Simulation summary

r2SCAN+rVV10 gives Cs2AgScCl6 [Fm-3m] a max. NQR freq. (Cl) of 7.73 MHz. r2SCAN+rVV10 predicts that Cs2KIrI6 [Fm-3m] has a max. NQR freq. (I) of 293 MHz. r2SCAN+rVV10 gives Fr2AuAsCl6 [Fm-3m] a max. NQR freq. (Cl) of 19.1 MHz. r2SCAN+rVV10 predicts that Cs2LiBiCl6 [Fm-3m] has a max. NQR freq. (Cl) of 9.68 MHz. r2SCAN+U+rVV10 predicts that Rb2NaCrCl6 [Fm-3m] has a max. NQR freq. (Cl) of 11.7 MHz.